Simulation summary

Compound & Symmetry & System & Functional & Remark & Result \\
\hline
rhombohedral ordered Mg₀.₅Cd₀.₅O & R3m & Mg interstitial (Mgᵢ) & r2SCAN with HSE06 band edges & further charges may be stable & (2+/+) level relative to the valence band maximum 1.93 eV; (2+/+) level's depth below the conduction band minimum 0.24 eV; (+/0) level relative to the valence band maximum 2.12 eV; (+/0) level's depth below the conduction band minimum 0.06 eV \\
monoclinic bismuth vanadate (110)/tin disulfide (0001) & - & - & r2SCAN+rVV10 & - & work of separation W_sep 0.25 J/m2; minimum interfacial distance 3.00 Å; interface dipole (ID) 0.03 eV \\
irarsite (AsIrS) & P2₁3 & - & r2SCAN & - & absolute value of the nuclear quadrupole coupling constant of sulfur 8.47 MHz; position of the highest-frequency peak in the sulfur NQR spectrum 4.23 MHz \\
hexagonal Ca₆Ga₂Pt & P6̄2m & compare: mixture & LDA against the same mixture relaxed again & - & ΔE_LDA vs. competing-phase mixture 43 meV per atom \\
monoclinic Cu₃MnS₂Se₂ & C2 & at a temperature of 300 K & r2SCAN & metallic, and in good metals electrons carry most of the heat; the lattice part leaves out scattering by electrons, so may be too high & κL along a 4.0 W/m-K; lattice contribution to the b-axis thermal conductivity 3.6 W/m-K; κ_lat (c axis) 3.8 W/m-K \\
ZrS2 & R-3m & - & HSE06 & - & calculated Eg (1L) 2.03 eV \\
tetragonal NiZr₃ & P4/mmm & - & r2SCAN & - & zirconium 4d density of states at the Fermi energy per eV per zirconium atom 0.72; nickel 3d density of states at the Fermi energy per eV per nickel atom 0.52 \\
tetragonal ordered Hg₀.₂Cd₀.₈O & I4/m & - & r2SCAN & - & perceptual lightness L* 55; CIELAB red-green coordinate a* 0.00; CIELAB b* (+ yellow, − blue) 0.00; CIELAB chroma C* 0.00 \\